{"formula": "VBaNaO4", "sg": "P3m1, #156", "xc": "r²SCAN+U", "unit cell volume (14 atoms) [Å³]": 214.8, "volume per atom [Å³]": 15.34}
{"formula": "CaCuAuSn2", "sg": "P-1", "xc": "r²SCAN", "unit cell volume [Å³]": 455.9, "number of atoms in the cell": 20}